Simulation summary

An isolated Cu solute atom in Pt$_{2}$ZrGa [Cmcm] was studied in DFT (r2SCAN) (remark: it replaces Ga), where its heat of solution at saturation equals 0.42 eV and its change of volume equals -2.4 Å³ per solute atom.